formula	symmetry	case	method	remark	result
defect chalcopyrite cadmium gallium telluride	-	-	DFT (r2SCAN)	-	net magnetization 0.00 Bohr magnetons per atom
Ni6SnSe2 (nickel tin selenide)	I4mm, tetragonal	-	DFT (r2SCAN)	-	C11 193 GPa; C12 91.0 GPa; C13 98.6 GPa; C33 205 GPa; C44 57.5 GPa; C66 59.6 GPa
C16H4F6N2S2	P-1	-	DD-RSH-CAM	-	calculated smallest direct gap 4.425 eV
RbNaNpF6 (rubidium sodium neptunium fluoride)	P-31c, trigonal	-	DFT (r2SCAN)	-	m*_DOS (electrons) 35 mₑ; effective density of states in the conduction band at 300 K 5.2e+21 cm⁻³; energy separation to the next conduction band of the same spin 0.00 eV; m*_DOS,h 41 mₑ; valence band effective density of states N_v at 300 K 6.6e+21 cm⁻³; separation of the two highest valence bands in the VBM spin channel 0.00 eV
P2/c ScNbO4(110) on Immm RbO(001), fit 2	-	-	r²SCAN+rVV10	-	work of separation per unit area 0.241 J m-2; shortest interfacial contact distance 3.03 Å; interface dipole Δ 2.06 eV
film of Nb3Os on Ge(110)	-	-	DFT (r2SCAN)	-	specific interfacial energy 0.76 J m-2
LiBiCoF6 (lithium bismuth cobalt fluoride)	P-31c, trigonal	-	r²SCAN+U	-	separation of the two highest valence bands in the VBM spin channel 0.00 eV
Sn5Ge10Pb	P3m1, trigonal	-	SG4	-	calculated band gap 0.00 eV
intermetallic Cu2InSn	Amm2, orthorhombic	-	PET-OMat-S (machine-learned potential)	-	G_H 26.64 GPa; Hill-averaged Young's modulus 70.97 GPa; E − E(Pmmn) 20.33 meV atom⁻¹; ν (Hill average) 0.332; polycrystalline longitudinal sound velocity 3.608 km s⁻¹; transverse elastic wave velocity in the polycrystal 1.810 km s⁻¹
Ba2CrZrO6 (barium chromium zirconium oxide)	I4/mmm, tetragonal	-	r²SCAN+U	-	calculated min. direct gap 0.32 eV
C10H16	P-421c	-	r²SCAN+rVV10 shifted to the HSE06 gap	-	static index of refraction (electronic only) 1.65; electronic dielectric constant 2.74; index of refraction at 589 nm 1.67; long-wavelength birefringence 0.002; optical anisotropy Δn (589 nm) 0.002; Abbe number V_d 68
NiGaTe2 (nickel gallium telluride)	I4/mmm, tetragonal	-	r²SCAN+rVV10	-	net magnetization 0.00 Bohr magnetons per atom
LaScAl2	Fm-3m	-	TPSS	-	atomic volume 22.9 Å^3/atom
PtTe5 (platinum telluride)	P2/m, monoclinic	(1 0 0) face, film thickness 15.3 Å	rVV10	-	calculated band gap 0.00 eV
K2CuPt2O6 (potassium copper platinum oxide)	C2/m, monoclinic	-	DFT (r2SCAN)	-	hull distance 0.0 meV atom⁻¹; cohesion energy 4.13 eV atom⁻¹; D_calc 6.83 g/cc; formation energy per atom including spin-orbit coupling -1.053 eV atom⁻¹
intermetallic La3Cu4Ga4	Immm, orthorhombic	-	DFT (r2SCAN)	-	electron occupation of the 4s subshell per gallium atom 1.2; band center ε_4s − E_F of occupied Ga states -6.15 eV; electron occupation of the 4p subshell per gallium atom 2.4; band center ε_4p − E_F of occupied Ga states -2.16 eV
terbium(III) phosphate	I41/amd, tetragonal	Tb vacancy	r²SCAN with HSE06 band edges	-	ZPL (e⁻ capture at q = -2) 5.31 eV; lattice relaxation energy for electron capture by the -2 charge state 1.34 eV; mean energy of the phonons coupled to electron capture by a center of charge -2 79 meV; lower-bound Huang-Rhys factor for capture of an electron by the defect with charge -2 17.0; classical barrier for electron capture by multiphonon emission at a center of charge -2 2.93 eV; PL peak position for radiative electron capture by the -2 charge state 3.97 eV
Mn3CoRh2As3 (manganese cobalt rhodium arsenide)	Amm2, orthorhombic	-	DFT (r2SCAN)	-	shear modulus 54 GPa; modulus of elasticity 141 GPa
Mg4Se3S	R3m, rhombohedral	-	r²SCAN+rVV10 and r²SCAN	-	frequency of the most intense Raman mode 283 1/cm; area fraction of the most intense Raman line in per cent 27; Raman efficiency of the strongest peak 14 ×10⁻⁹ per cm per sr; Raman scattering efficiency integrated over the whole spectrum 54 ×10⁻⁹ per cm per sr; directionally averaged high-frequency permittivity 4.14
intermetallic SrCuGa4	Cmcm, orthorhombic	-	DFT (r2SCAN)	-	bare intraband plasma frequency ħω_p 5.46 eV; lowest unscreened intraband plasma energy over electric-field directions 5.03 eV; ħω of the lowest plasmon 13.29 eV; negative of the ratio of the real to the imaginary part of the permittivity at 633 nm 0.79; solar absorptance of an opaque sample 26 %; visible transmittance T_vis at a film thickness of 10 nm 17 %
Lu2WO6	P2/c	W on Lu's site, site 4g at 0.3 0.32 0.92	r²SCAN with HSE06 band edges	further charges may be stable	number of unpaired electrons in the +3 charge state 0.00; number of unpaired electrons in the +2 charge state 1; number of unpaired electrons in the +1 charge state 2; number of unpaired electrons in the 0 charge state 1
intermetallic V2Fe	P-3m1, trigonal	-	DFT (r2SCAN)	-	enthalpy of formation -0.07 eV atom⁻¹
intermetallic Ta6FeRu5	Immm, orthorhombic	-	DFT (r2SCAN)	-	minimum Ta–Fe interatomic distance 2.65 Å; minimum Ta–Ru interatomic distance 2.70 Å
MnCsI2Cl	P4/mmm, tetragonal	-	r²SCAN+U+rVV10	-	enthalpy of formation -1.45 eV atom⁻¹